DFT results

compound, space group, functional, result
Rh5GeSi2, Pbam, r2SCAN, rhodium 4d density of states at the Fermi energy per eV per rhodium atom 0.70; germanium 4s density of states at the Fermi energy per eV per germanium atom 0.022; germanium 4p density of states at the Fermi energy per eV per germanium atom 0.21; silicon 3p density of states at the Fermi energy per eV per silicon atom 0.14
Ni7Dy3B2, #194, r2SCAN, dysprosium 5d density of states at the Fermi energy per eV per dysprosium atom 0.43; nickel 3d density of states at the Fermi energy per eV per nickel atom 0.41; boron 2p density of states at the Fermi energy per eV per boron atom 0.29
WCoP, P-62m, r2SCAN, tungsten 5d density of states at the Fermi energy per eV per tungsten atom 0.86; cobalt 3d density of states at the Fermi energy per eV per cobalt atom 0.89; phosphorus 3p density of states at the Fermi energy per eV per phosphorus atom 0.049
Fe3Mg2P, #166, r2SCAN, iron 3d density of states at the Fermi energy per eV per iron atom 0.86; phosphorus 3p density of states at the Fermi energy per eV per phosphorus atom 0.18